DFT results

Zr2V2C3 (space group C2/m)
functional: r2SCAN
C46: 12.0 GPa